With r²SCAN, we obtain for Na<sub>2</sub>EuTa<sub>2</sub>O<sub>7</sub> [I4/mmm, No. 139] a net magnetic moment of 0.00 μB/formula unit.